Simulation summary

CuTiF<sub>6</sub> (space group P-1) / r²SCAN / shear modulus 24.7 GPa / Young's modulus 55.0 GPa / Poisson ratio 0.11 / density 3.70 g/cm³ / hydrostatic bulk modulus 18.6 GPa / universal anisotropy index 3.0
BaRuAuP (space group P4/nmm) / r²SCAN / states at the Fermi level per eV per atom of its element (Ba 5d) 0.40 / states at the Fermi level per eV per atom of its element (Ru 4d) 0.42 / states at the Fermi level per eV per atom of its element (Au 5d) 0.048 / states at the Fermi level per eV per atom of its element (P 3p) 0.16
Lu<sub>5</sub>Y<sub>3</sub>O<sub>12</sub> (space group I2<sub>1</sub>2<sub>1</sub>2<sub>1</sub>) / r²SCAN / mean Bader basin volume (Lu) 12.4 Å³ / mean Bader basin volume (Y) 12.7 Å³ / mean Bader basin volume (O) 15.4 Å³
YCu<sub>2</sub>As<sub>2</sub>O<sub>4</sub>Te<sub>2</sub> (space group C2/m) / r²SCAN / reflectance (450 nm) 34 % / reflectance (550 nm) 33 % / reflectance (633 nm) 27 % / reflectance (650 nm) 25 %
NiAl(110) [Pm-3m] deposited on BaTiO<sub>3</sub>(010) [Amm2] / r2SCAN+rVV10 with HSE06 band edges (remark: this method failed a lab check: a barrier's change between two metals on one substrate) / electron barrier 0.13 eV / hole barrier 3.39 eV
Ca<sub>2</sub>CoO<sub>3</sub>Br (space group P4/nmm) / rVV10 / elastic constant C44 24.19 GPa / Poisson's ratio (Hill average) 0.236
rock-salt YN (space group Fm-3m), -1.5% uniaxial strain along [001] / PET-OMAD-S (machine-learned potential) / lowest optical phonon at the zone centre (negative if imaginary) 217.0 cm⁻¹
K<sub>2</sub>SrSn<sub>4</sub> (space group C2/c), 119Sn Mössbauer parameters / r²SCAN / mean isomer shift against CaSnO3 or SnO2 2.31 mm/s
MoO<sub>3</sub> (space group P6/mmm) / r²SCAN / mean electronic permittivity 9.63 [experimental value: MoO3 (Pnma): electronic permittivity = 5.31]
CaEuAl<sub>3</sub>O<sub>7</sub> (space group P2<sub>1</sub>) / r2SCAN shifted to the HSE06 gap / refractive index at 589 nm (at 18° from a) 1.72 / refractive index at 589 nm (at 18° from c) 1.75 / refractive index at 589 nm (along b) 1.77
CuGa<sub>2</sub>AsSe<sub>2</sub> (space group I-4m2) / r²SCAN / volume 22.1 Å³/atom
Zn<sub>7</sub>Al(100) slab (space group I4/mmm), 9.7 Å film / r²SCAN / surface energy 1.05 J/m2
Hg3CdS4 (space group Pmn21), interstitial Hg / HSE06 (remark: further charges may be stable) / transition level above valence band (+2/+1) 0.87 eV / transition level below conduction band (+2/+1) 0.02 eV / transition level above valence band (+1/0) 0.89 eV / transition level below conduction band (+1/0) 0.00 eV
AgMgAlCl<sub>6</sub> (space group P-31c) / r²SCAN / quadrupole coupling size (Cl) 20.3 MHz / highest NQR line (Cl) 11.4 MHz
amorphous GeTeSe (atomic ratio Ge:Te:Se = 32:60:8) / r2SCAN+rVV10 (remark: a learned potential made the glass; this method failed its lab check; its conductivities tend to be low) / Allen-Feldman thermal conductivity (100 K) 0.125 W/(m K) / Allen-Feldman thermal conductivity (150 K) 0.130 W/(m K) / Allen-Feldman thermal conductivity (200 K) 0.132 W/(m K) / Allen-Feldman thermal conductivity (250 K) 0.133 W/(m K) / Allen-Feldman thermal conductivity (400 K) 0.134 W/(m K) / Allen-Feldman thermal conductivity (500 K) 0.134 W/(m K)
Ba<sub>3</sub>PdAg (space group Cmcm) / r²SCAN / elastic constant (C11) 33.6 GPa / elastic constant (C12) 16.9 GPa / elastic constant (C13) 11.9 GPa / elastic constant (C22) 26.4 GPa / elastic constant (C23) 12.7 GPa / elastic constant (C33) 34.6 GPa